* CsRb$_{2}$KI$_{4}$ [Cmmm]: PBEsol conventional cell volume 780.6 Å³, number of formula units Z 2
* ZrAu$_{4}$ [I4/m]: EAM (force field) conventional cell volume (Z = 2) 187.8 Å³